Computed values

Ca2Pd4AuSn3 (space group P-4m2) by r²SCAN -> density of states at the Fermi energy including spin-orbit interaction 0.48 per eV per atom